DFT results

With GGA-PBEsol, we obtain for Ru2Ni [Cmcm] a unit cell volume of 148.4 Å³, a number of atoms in the cell of 12 and a volume per atom of 12.37 Å³.
Calculations on CdZn4 [P-3m1] with r²SCAN yield a unit cell volume (5 atoms) of 81.85 Å³ and a volume per atom of 16.37 Å³.
Calculations on Mg4Pt2Ag [R-3m] with GGA-PBEsol yield a unit cell volume (hexagonal axes) of 374.1 Å³ and a number of atoms in the cell of 21.
With r²SCAN, we obtain for Rb3TcN3 [P21/c] a unit cell volume of 609.0 Å³ and a number of atoms in the cell of 28.
With HSE06+D3, we obtain for AlF2Br [C2/m] a unit cell volume of 365.5 Å³ and a number of formula units Z of 4.
With r²SCAN, we obtain for HfZrAl19B42 [Pm] a unit cell volume of 546.2 Å³ and a number of formula units Z of 1.
With PBE+U, we obtain for CuCrP2O7 [C2] a unit cell volume of 245.7 Å³ and a number of formula units Z of 2.
With LDA, we obtain for 1T-SiTe2 [P-3m1] a unit cell volume of 77.61 Å³, a number of formula units Z of 1 and a volume per atom of 25.87 Å³.
With HSE, we obtain for Cs2SrCaCl6 [Fm-3m] a unit cell volume (40 atoms) of 1380 Å³.
Calculations on CaMgGe2Al [I-4m2] with MACE-MPA-0 (machine-learned potential) yield a unit cell volume of 215.0 Å³ and a number of atoms in the cell of 10.
Calculations on Pt5Cu2Ge [Pbam] with r²SCAN yield a unit cell volume (16 atoms) of 228.6 Å³.
With r2SCAN+rVV10, we obtain for CaAl2Te4 [P4/nbm] a unit cell volume (14 atoms) of 439.0 Å³.